Computed values

1. RbSiH3 (P21/m): HSE06 hybrid DFT calculated least direct gap 3.08 eV, calculated band gap with spin-orbit coupling 2.81 eV